## cubic Cs₄PbCd₃Cl₁₂ (Im3̄m)
r²SCAN+rVV10 results
E_above_hull: 8 meV atom⁻¹
cohesive energy: 3.15 eV atom⁻¹
theoretical density: 4.15 g/cm3
spin-orbit-corrected formation energy per atom: -1.835 eV atom⁻¹

## Pnma Bi2S3(100) on P4/nmm LaOF(101), fit 2
r²SCAN+rVV10 with HSE06 band edges results
VBO (Bi₂S₃ relative to LaOF): 1.12 eV
CBO (Bi₂S₃ relative to LaOF): -3.65 eV

## monoclinic CuCoBr₄ (P2/m)
HSE results
theoretical band gap Eg: 1.19 eV

## hexagonal Zr₂SbP (P6₃/mmc)
r²SCAN results
shear modulus of elasticity: 72.7 GPa
Young's modulus E: 182 GPa
negative ratio of transverse to axial strain: 0.25
theoretical density: 6.53 g/cm3
bulk modulus: 120 GPa
universal anisotropy index A^U: 0.69